Calculated properties

YRhGe (space group Pnma) was studied in DFT-r2SCAN, where its net magnetization equals 0.0 Bohr magnetons per atom.
orthorhombic CoCrIrV (space group No. 47) was studied in DFT-r2SCAN, where its number of 3d electrons per vanadium atom in filled states equals 3.9, its DOS-weighted average of E − E$_F$ over occupied V 3d states equals -2.59 eV, its number of 3d electrons per chromium atom in filled states equals 5.1, its DOS-weighted average of E − E$_F$ over occupied Cr 3d states equals -2.24 eV, its number of 3d electrons per cobalt atom in filled states equals 7.7 and its DOS-weighted average of E − E$_F$ over occupied Co 3d states equals -2.54 eV.
The (100) facet of pyrite-type RuS$_2$ (space group No. 205) was studied in DFT-r2SCAN, where its surface ionization potential (IP) equals 5.2 eV.
The (01$\bar{1}$3) facet of trigonal Ac$_3$O$_4$ (space group No. 164) was studied in DFT-PBEsol, where its surface energy σ equals 0.6 J m⁻².
TiO (space group P-62m) (+3% biaxial strain in the (0001) plane) was studied in DFT-r2SCAN, where its density of electronic states g(E) within roughly 0.2 eV on either side of the Fermi level equals 0.124 states/eV per atom, its strain energy per atom equals 25.56 meV per atom and its direction-averaged in-plane stress σ$_{ip}$ (positive for tension) equals 12.80 GPa.
Within r2SCAN+rVV10, tetragonal AgCmSe$_2$ (space group No. 113) is found to have a separation of the two highest valence bands in the VBM spin channel of 0.12 eV.
The point defect $\mathrm{Nb_{i}}$ in B-Nb$_2$O$_5$ was studied in r2SCAN with HSE06 band edges (remark: further charges may be stable), where its unpaired electron count at charge +5 equals 0.00, its unpaired electron count at charge +3 equals 0.00, its unpaired electron count at charge +2 equals 1 and its unpaired electron count at charge +1 equals 0.00.
orthorhombic CoO$_9$P$_3$ (space group No. 56) was studied in r2SCAN+U, where its separation of the two highest valence bands in the VBM spin channel equals 0.00 eV.
the interface between Si$_3$N$_4$ and GaN was studied in DFT-r2SCAN (remark: a learned potential made the glass), where its gate insulator density ρ$_{ins}$ equals 2.773 g/cm³ and its relative permittivity of the insulating film at optical frequencies equals 3.871.
Within r2SCAN+rVV10 with HSE06 band edges, the point defect $\mathrm{H_{i}}$ in cubic Au$_3$NbTe$_4$ (space group No. 215) is found to have a full width at half maximum of the emission band at 300 K for electron capture at charge +1 of 0.39 eV.
Within DFT-r2SCAN, monoclinic HfNO$_3$Ta (space group No. 4) (at a temperature of 600 K) is found to have a third-order force as a percentage of the second-order force for classical thermal displacements of 17, a percentage contribution of four-phonon processes to the scattering of heat-carrying phonons of 5 and a tunnelling contribution as a percentage of thermal conductivity of 9.
Within r2SCAN+rVV10, YGe(010) deposited on PdSb$_2$(100) is found to have a W$_{sep}$ of 1.61 J m⁻², a closest atomic contact across the interface of 2.99 Å and a contact potential difference V$_{CPD}$ of -1.99 eV.
monoclinic Ag$_2$IrO$_4$ (space group No. 12) was studied in DFT-r2SCAN, where its saturation magnetisation μ_0M_s equals 0.11 T and its spin polarization at the Fermi level equals 57 %.
Within r2SCAN+U, LiV(PO4)F (space group P-1) is found to have a per-axis rms displacement of Li atoms from equilibrium at 0 K of 0.095 Å, a per-axis rms displacement of V atoms from equilibrium at 0 K of 0.038 Å, a per-axis rms displacement of P atoms from equilibrium at 0 K of 0.039 Å, a per-axis rms displacement of O atoms from equilibrium at 0 K of 0.057 Å and a per-axis rms displacement of F atoms from equilibrium at 0 K of 0.058 Å.
MgPtPd4 (space group Cmmm) was studied in DFT-PBEsol, where its density of electronic states g(E) within roughly 0.2 eV on either side of the Fermi level equals 1.013 states/eV per atom, its G$_{Hill}$ equals 65.59 GPa, its polycrystalline Young's modulus (Hill) equals 175.7 GPa, its Voigt-Reuss-Hill Poisson ratio ν$_{VRH}$ equals 0.339, its longitudinal wave speed c$_L$ in a polycrystal equals 4.721 km s⁻¹ and its v$_t$ (polycrystal) equals 2.328 km s⁻¹.
Within DFT-HSE06, Pb5S2Se3 (space group R-3m) is found to have a theoretical min. direct gap of 0.786 eV, a G$_{Hill}$ of 30.89 GPa, a polycrystalline Young's modulus (Hill) of 77.67 GPa, a c$_{11}$ of 92.11 GPa, a c$_{12}$ of 27.97 GPa and a c$_{13}$ of 39.89 GPa.